Compound & Space group & Method & Result \\
\hline
ZrTaMo$_{2}$S$_{8}$ & P$\bar{6}$m2, #187 & HSE06 & near-Fermi-level density of states (DOS, window half-width ≈ 0.4 eV) 0.205 states/eV per atom \\
BaCa3Si10O6N12 & P1 & r²SCAN & ε$_{inf}$ 3.66; ionic dielectric constant 7.31; refractive index 1.91; Δn 0.046; normal-incidence reflectance below the band gap 0.098; electronic contribution to the polarizability 43.4 Å³ per formula unit \\